First-principles data

[HSEsol] BaMg4SnSb2 (space group #123): formation energy from the elements = -0.65 eV atom⁻¹
[DFT-HSE06] BaSiO3 (space group #33): calculated bandgap = 6.37 eV
[DFT-r2SCAN] B2 MgAu, [001] axis strained uniaxially by -2.4%: frequency of the lowest Γ-point optical mode (negative values denote imaginary frequencies) = 197.8 cm^-1, ab-plane electron-phonon resistivity at 300 K = 5.808 μΩ·cm, ρph(300 K) along c = 5.891 μΩ·cm, e-ph coupling constant = 0.393, 300 K electron mean free path = 16.06 nm
[r2SCAN+U] V4Si2O11 (space group #2): cell volume per atom = 10.3 Å^3/atom